First-principles data

tetragonal Ba$_{2}$AgTl$_{4}$Al$_{3}$ [No. 115] / PET-OMat-S (machine-learned potential) / unit cell volume: 285.7 Å³ / number of atoms in the cell: 10
monoclinic SrLa$_{2}$CuO$_{5}$ [No. 12] / r2SCAN / unit cell volume: 568.8 Å³ / number of formula units Z: 4
LiOH [R3m] / r²SCAN+rVV10 / unit cell volume (hexagonal axes, Z = 3): 67.50 Å³ / volume per atom: 7.500 Å³
trigonal GaAlB$_{2}$N$_{4}$ [No. 156] / PET-OMat-S (machine-learned potential) / unit cell volume: 136.7 Å³ / number of atoms in the cell: 16
BeCu2SiSe4 [I-42m] / r2SCAN / unit cell volume: 315.4 Å³ / number of formula units Z: 2
orthorhombic Cs$_{2}$Cu$_{2}$GeSe$_{4}$ [No. 72] / HSE06 / unit cell volume (Z = 4): 1013 Å³ / volume per atom: 28.14 Å³
cubic Ta$_{3}$SiGe$_{4}$ [No. 215] / PET-OMat-S (machine-learned potential) / unit cell volume: 196.6 Å³ / number of formula units Z: 1
rhombohedral In$_{3}$Ga$_{2}$Sb$_{5}$ [No. 160] / LDA / unit cell volume (hexagonal axes): 945.4 Å³ / number of formula units Z: 3
Al2SiSe [I-42d] / r²SCANh / unit cell volume: 373.1 Å³ / number of atoms in the cell: 16 / volume per atom: 23.32 Å³
tetragonal Rb$_{3}$NiO$_{2}$ [No. 92] / r2SCAN / unit cell volume: 572.9 Å³ / number of formula units Z: 4
TlAg3Te2 [P-6] / PBE / unit cell volume: 478.8 Å³ / number of atoms in the cell: 18
bcc lithium metal / revPBE / unit cell volume: 42.30 Å³ / number of atoms in the cell: 2
LiAlS2 [C2] / PBEsol+D3 / unit cell volume (8 atoms): 141.4 Å³ / volume per atom: 17.68 Å³
monoclinic YLuF$_{6}$ [No. 10] / optB88-vdW / unit cell volume: 112.7 Å³ / number of atoms in the cell: 8
orthorhombic VSi [No. 65] / r2SCAN / unit cell volume: 50.81 Å³ / number of atoms in the cell: 4
orthorhombic europium(III) fluoride (EuF$_{3}$) [No. 62] / revPBE (remark: it relaxed far from the starting structure) / unit cell volume (16 atoms): 234.9 Å³
rhombohedral Li$_{2}$ScTaRh$_{4}$ [No. 166] / PET-OMat-S (machine-learned potential) / unit cell volume (hexagonal axes, 24 atoms): 351.0 Å³
stannite-type Cu$_{2}$HgGeTe$_{4}$ / r2SCAN / unit cell volume: 458.9 Å³ / number of formula units Z: 2 / volume per atom: 28.68 Å³
monoclinic Ca$_{3}$Zn$_{2}$Ge$_{4}$ [No. 12] / PET-OMAD-S (machine-learned potential) / unit cell volume (Z = 2): 370.9 Å³
Ca(OH)I [Pnma] / r²SCAN+rVV10 / unit cell volume: 310.9 Å³ / number of formula units Z: 4 / volume per atom: 19.43 Å³
Sr2PbNbO6 [P4mm] / MACE-MPA-0 (machine-learned potential) / unit cell volume: 161.9 Å³ / number of formula units Z: 1 / volume per atom: 16.19 Å³
fcc cobalt / PBE / unit cell volume: 43.42 Å³ / number of atoms in the cell: 4
tetragonal Ta$_{2}$Rh [No. 140] / PET-OMat-S (machine-learned potential) / unit cell volume (Z = 4): 207.1 Å³
trigonal V$_{6}$CrGe [No. 147] / PBEsol / unit cell volume (24 atoms): 309.4 Å³ / volume per atom: 12.89 Å³
orthorhombic lanthanum scandate (LaScO$_{3}$) [No. 74] / r²SCAN+rVV10 / unit cell volume (20 atoms): 263.8 Å³
orthorhombic lead telluride (PbTe) [No. 63] / rev-vdW-DF2 / unit cell volume (8 atoms): 271.6 Å³
tetragonal ZrTiAu [No. 107] / r²SCAN+SOC / unit cell volume: 113.7 Å³ / number of atoms in the cell: 6 / volume per atom: 18.95 Å³
B2 nitinol [No. 221] / PBE / unit cell volume (2 atoms): 27.26 Å³
orthorhombic SrAu$_{2}$SnSe$_{4}$ [No. 23] / PBEsol / unit cell volume (Z = 2): 432.7 Å³
CsAuF4 [P4/mmm] / LDA / unit cell volume: 110.2 Å³ / number of atoms in the cell: 6
Heusler VCo$_{2}$Sn / PBE / unit cell volume: 218.2 Å³ / number of formula units Z: 4
triclinic Si$_{3}$GeS$_{8}$ [No. 1] / PET-MAD-S 1.6+D3(BJ) (machine-learned potential) / unit cell volume: 279.3 Å³ / number of formula units Z: 1